Ca4Cu2Au5 [P2/m]
functional: r2SCAN
electrons per atom (filled shells, Cu 3d): 9.9
band centre from the Fermi level (filled shells, Cu 3d): -2.91 eV
electrons per atom (filled shells, Au 5d): 9.8
band centre from the Fermi level (filled shells, Au 5d): -4.80 eV

MnNi14Al [P4/mmm]
functional: r2SCAN
electrons per atom (filled shells, Mn 3d): 5.7
band centre from the Fermi level (filled shells, Mn 3d): -2.74 eV
electrons per atom (filled shells, Ni 3d): 8.8
band centre from the Fermi level (filled shells, Ni 3d): -2.29 eV
electrons per atom (filled shells, Al 3p): 2.7
band centre from the Fermi level (filled shells, Al 3p): -4.40 eV

Ag7Sb9O25 [R3m]
functional: r2SCAN
electrons per atom (filled shells, Ag 4d): 9.9
band centre from the valence band top (filled shells, Ag 4d): -1.79 eV
electrons per atom (filled shells, Sb 5s): 0.8
band centre from the valence band top (filled shells, Sb 5s): -8.86 eV
electrons per atom (filled shells, Sb 5p): 1.1
band centre from the valence band top (filled shells, Sb 5p): -5.40 eV

RbCeO(AsO4) [C2/c]
functional: r2SCAN
electrons per atom (filled shells, As 4s): 0.6
band centre from the valence band top (filled shells, As 4s): -7.82 eV
electrons per atom (filled shells, As 4p): 1.2
band centre from the valence band top (filled shells, As 4p): -4.28 eV
electrons per atom (filled shells, O 2p): 4.8
band centre from the valence band top (filled shells, O 2p): -1.84 eV

Gd3Co11B4 [P6/mmm]
functional: r2SCAN
electrons per atom (filled shells, B 2p): 2.7
band centre from the Fermi level (filled shells, B 2p): -3.99 eV

Ag6MgBr8 [Fm-3m]
functional: r2SCAN+rVV10
electrons per atom (filled shells, Ag 4d): 9.9
band centre from the valence band top (filled shells, Ag 4d): -2.66 eV
electrons per atom (filled shells, Br 4p): 5.6
band centre from the valence band top (filled shells, Br 4p): -3.18 eV

C20H12Br2N2 [P-1]
functional: r2SCAN+rVV10
electrons per atom (filled shells, C 2p): 2.8
band centre from the valence band top (filled shells, C 2p): -4.90 eV
electrons per atom (filled shells, H 1s): 0.7
band centre from the valence band top (filled shells, H 1s): -5.82 eV
electrons per atom (filled shells, N 2p): 3.5
band centre from the valence band top (filled shells, N 2p): -3.63 eV

In2SnTe4 [I-4]
functional: r2SCAN+rVV10
electrons per atom (filled shells, Te 5s): 1.8
band centre from the valence band top (filled shells, Te 5s): -10.89 eV
electrons per atom (filled shells, Te 5p): 4.3
band centre from the valence band top (filled shells, Te 5p): -2.33 eV

ZnNiVO4 [C2221]
functional: r2SCAN+U
electrons per atom (filled shells, Zn 3d): 9.9
band centre from the valence band top (filled shells, Zn 3d): -5.32 eV
electrons per atom (filled shells, Ni 3d): 8.2
band centre from the valence band top (filled shells, Ni 3d): -3.15 eV
electrons per atom (filled shells, V 3d): 2.9
band centre from the valence band top (filled shells, V 3d): -3.49 eV

Hf5SnSb2 [I4/mcm]
functional: r2SCAN
electrons per atom (filled shells, Sb 5s): 1.4
band centre from the Fermi level (filled shells, Sb 5s): -10.68 eV
electrons per atom (filled shells, Sb 5p): 3.5
band centre from the Fermi level (filled shells, Sb 5p): -4.13 eV

Sr2Zn3(PO4)2(TeO3)2 [P21/c]
functional: r2SCAN
electrons per atom (filled shells, Zn 3d): 9.9
band centre from the valence band top (filled shells, Zn 3d): -4.04 eV
electrons per atom (filled shells, P 3p): 1.0
band centre from the valence band top (filled shells, P 3p): -5.01 eV
electrons per atom (filled shells, Te 5s): 1.4
band centre from the valence band top (filled shells, Te 5s): -7.81 eV

SrCaMgSbAs [Cmc21]
functional: r2SCAN+rVV10
electrons per atom (filled shells, Sb 5s): 1.8
band centre from the valence band top (filled shells, Sb 5s): -8.72 eV
electrons per atom (filled shells, Sb 5p): 5.0
band centre from the valence band top (filled shells, Sb 5p): -1.70 eV
electrons per atom (filled shells, As 4s): 1.8
band centre from the valence band top (filled shells, As 4s): -10.07 eV

Ba2In4Ga3Bi [P-4m2]
functional: r2SCAN
electrons per atom (filled shells, Ga 4s): 1.2
band centre from the Fermi level (filled shells, Ga 4s): -6.24 eV
electrons per atom (filled shells, Ga 4p): 2.3
band centre from the Fermi level (filled shells, Ga 4p): -2.84 eV
electrons per atom (filled shells, Bi 6s): 1.7
band centre from the Fermi level (filled shells, Bi 6s): -11.18 eV

Nb3Fe8Cu [R3m]
functional: r2SCAN
electrons per atom (filled shells, Nb 4d): 4.4
band centre from the Fermi level (filled shells, Nb 4d): -2.56 eV
electrons per atom (filled shells, Fe 3d): 6.8
band centre from the Fermi level (filled shells, Fe 3d): -2.58 eV
electrons per atom (filled shells, Cu 3d): 9.7
band centre from the Fermi level (filled shells, Cu 3d): -2.93 eV

TlAgUTe3 [Cmcm]
functional: r2SCAN+rVV10
electrons per atom (filled shells, Tl 6s): 1.9
band centre from the Fermi level (filled shells, Tl 6s): -5.21 eV
electrons per atom (filled shells, Tl 6p): 1.0
electrons per atom (filled shells, Ag 4d): 9.8
band centre from the Fermi level (filled shells, Ag 4d): -4.63 eV
electrons per atom (filled shells, U 6d): 2.5

C8H10N6O2 [P21/c]
functional: r2SCAN+rVV10
electrons per atom (filled shells, N 2p): 2.9
band centre from the valence band top (filled shells, N 2p): -5.78 eV

Ba2SrLaO4 [P2/m]
functional: r2SCAN
electrons per atom (filled shells, O 2p): 5.1
band centre from the Fermi level (filled shells, O 2p): -4.42 eV

TbMnGe [Pnma]
functional: r2SCAN
electrons per atom (filled shells, Ge 4p): 3.4
band centre from the Fermi level (filled shells, Ge 4p): -2.76 eV

Hf2Pd9Ga [P4/mmm]
functional: r2SCAN
electrons per atom (filled shells, Ga 4p): 1.9
band centre from the Fermi level (filled shells, Ga 4p): -3.85 eV

KSb(PO4)2 [R-3]
functional: r2SCAN
electrons per atom (filled shells, P 3p): 1.1
band centre from the valence band top (filled shells, P 3p): -5.07 eV
electrons per atom (filled shells, O 2p): 5.0
band centre from the valence band top (filled shells, O 2p): -2.79 eV

ZrFe4Ir [F-43m]
functional: r2SCAN
electrons per atom (filled shells, Zr 4d): 3.2
band centre from the Fermi level (filled shells, Zr 4d): -2.75 eV
electrons per atom (filled shells, Fe 3d): 6.7
band centre from the Fermi level (filled shells, Fe 3d): -2.72 eV
electrons per atom (filled shells, Ir 5d): 8.0
band centre from the Fermi level (filled shells, Ir 5d): -2.99 eV

Tm3Ni6Ga2 [Im-3m]
functional: r2SCAN
electrons per atom (filled shells, Ga 4p): 2.5
band centre from the Fermi level (filled shells, Ga 4p): -3.42 eV

HgCd(SCN)4 [I-4]
functional: r2SCAN
electrons per atom (filled shells, N 2p): 3.8
band centre from the valence band top (filled shells, N 2p): -3.43 eV
electrons per atom (filled shells, S 3p): 4.3
band centre from the valence band top (filled shells, S 3p): -2.13 eV

MnFe2GaN [C2/m]
functional: r2SCAN
electrons per atom (filled shells, Mn 3d): 5.6
band centre from the Fermi level (filled shells, Mn 3d): -2.95 eV
electrons per atom (filled shells, Fe 3d): 6.6
band centre from the Fermi level (filled shells, Fe 3d): -3.03 eV
electrons per atom (filled shells, Ga 4s): 1.3
band centre from the Fermi level (filled shells, Ga 4s): -7.66 eV